SiCl$_{3}$ [#148] was studied in LDA, where its volume of the unit cell (hexagonal axes, 24 atoms) equals 619.5 Å³. LiO [P-62m] was studied in optB88-vdW, where its volume of the unit cell (12 atoms) equals 101.0 Å³. NbMo$_{2}$Si$_{6}$ [#21] was studied in LDA, where its volume of the unit cell equals 242.2 Å³ and its number of atoms in the cell equals 18. Nb4Ga2BC [P-3m1] was studied in r²SCAN, where its volume of the unit cell equals 118.2 Å³ and its number of atoms in the cell equals 8. Within rev-vdW-DF2, ordered Ge$_{0.875}$Si$_{0.125}$C [#160] is found to have a volume of the unit cell (hexagonal axes, 48 atoms) of 599.6 Å³. CaCo$_{2}$AsP [#107] was studied in HISS, where its volume of the unit cell (10 atoms) equals 148.0 Å³. K$_{2}$Sb$_{2}$STe$_{3}$ [#1] was studied in PET-OMat-S (machine-learned potential), where its volume of the unit cell (8 atoms) equals 317.5 Å³ and its volume per atom equals 39.69 Å³. CuCo2O4 [Imma] was studied in r²SCAN, where its volume of the unit cell equals 268.8 Å³, its number of formula units Z equals 4 and its volume per atom equals 9.600 Å³. Within EAM (force field), CoNi$_{5}$Al$_{2}$ [#139] is found to have a volume of the unit cell of 194.7 Å³, a number of atoms in the cell of 16 and a volume per atom of 12.17 Å³. Within PET-OMAD-S+D3(BJ) (machine-learned potential), SrTl$_{2}$O$_{2}$ [#166] is found to have a volume of the unit cell (hexagonal axes) of 290.0 Å³ and a number of atoms in the cell of 15. Zr6IrSb2 [P-62m] was studied in TM, where its volume of the unit cell (Z = 1) equals 192.8 Å³. L12 Ni$_{3}$Pd was studied in r²SCAN, where its volume of the unit cell equals 47.00 Å³ and its number of formula units Z equals 1.